Simulation summary

HSE06 gives SnIn₂MgN₄ (#121) a cell volume (16 atoms) of 234.5 Å³.
r2SCAN gives WHfSiGe3 (C2) a cell volume (Z = 2) of 192.4 Å³.
r²SCAN+rVV10 gives colquiriite-type GaCaLiF₆ a cell volume of 214.0 Å³ and a number of formula units Z of 2.
r²SCAN+D3(BJ)-ATM predicts that ordered Ba₀.₂₅Sr₀.₅Ca₀.₂₅Se (#10) has a cell volume of 246.2 Å³, a number of atoms in the cell of 8 and a volume per atom of 30.78 Å³.
PBEsol gives Pd6AgZn2 (Fmmm) a cell volume of 519.4 Å³ and a number of atoms in the cell of 36.
PET-OMat-S (machine-learned potential) gives ordered In₀.₇₅Al₀.₂₅P (#65) a cell volume of 318.8 Å³ and a number of atoms in the cell of 16.
PBEsol gives FeCoPd2AsP (I212121) a cell volume of 309.4 Å³ and a number of atoms in the cell of 24.
PBEsol gives GaAlAg₂Se₄ (#82) a cell volume of 387.0 Å³ and a number of formula units Z of 2.
PBE gives In₃AlO₆ (#146) a cell volume (hexagonal axes) of 359.1 Å³ and a number of formula units Z of 3.
r2SCAN gives vacancy-ordered double perovskite rubidium hexachlorotitanate a cell volume (36 atoms) of 994.0 Å³.
r2SCAN predicts that Ga₂Cs₂AsPO (#8) has a cell volume of 363.7 Å³, a number of formula units Z of 2 and a volume per atom of 25.98 Å³.
r2SCAN gives PdCaSb (#216) a cell volume (Z = 4) of 290.3 Å³.
PW91 predicts that silicon carbide (SiC) (#194) has a cell volume of 34.68 Å³, a number of formula units Z of 2 and a volume per atom of 8.669 Å³.
mBEEF predicts that PdPtY₂P₂ (#187) has a cell volume (6 atoms) of 112.8 Å³.
MACE-MPA-0 (machine-learned potential) predicts that Pd₂ScSb (#225) has a cell volume of 286.8 Å³ and a number of formula units Z of 4.
PBEsol predicts that Ge₄Sn₂STe₅ (#156) has a cell volume of 318.6 Å³ and a number of atoms in the cell of 12.